Calculated properties

InAl7N8 [Cm] was studied in r²SCANh, where its cell volume V equals 349.8 Å³ and its number of formula units Z equals 2.
Within r2SCAN, CaLa2MgCo [P4/mmm] is found to have a cell volume V (Z = 1) of 151.6 Å³.
Within PBE, pyrite-type copper disulphide is found to have a cell volume V (Z = 4) of 197.3 Å³.
TaNb₅N₆ [Cm] was studied in PBE, where its cell volume V equals 257.2 Å³, its number of atoms in the cell equals 24 and its volume per atom equals 10.72 Å³.
TiSnS4 [P2/m] was studied in rVV10, where its cell volume V equals 130.5 Å³ and its number of formula units Z equals 1.
SrCaSnPbTe4 [P2/m] was studied in PET-MAD-S 1.6 (machine-learned potential), where its cell volume V equals 275.7 Å³, its number of atoms in the cell equals 8 and its volume per atom equals 34.46 Å³.
Cu4SnPbS6 [Cm] was studied in PET-OMat-S (machine-learned potential), where its cell volume V equals 504.7 Å³, its number of atoms in the cell equals 24 and its volume per atom equals 21.03 Å³.
Within r2SCAN, MgCdTe2 [R3m] is found to have a cell volume V (hexagonal axes) of 414.1 Å³ and a number of formula units Z of 3.
C₁₀H₁₀F₆ClN₂P [C2/m] was studied in PET-MAD-S 1.6+D3(BJ) (machine-learned potential), where its cell volume V equals 689.7 Å³ and its number of formula units Z equals 2.
Within PBE+D3(BJ), HfSiO₄ (hafnium(IV) silicate) [F4̄3m] is found to have a cell volume V (Z = 4) of 559.5 Å³.
Rh₄BiP₃S₄ [R3] was studied in PBEsol, where its cell volume V (hexagonal axes) equals 577.2 Å³ and its number of atoms in the cell equals 36.
Tl₂Cu₂MnTe₄ [C2/m] was studied in r²SCAN+rVV10, where its cell volume V (Z = 2) equals 471.1 Å³.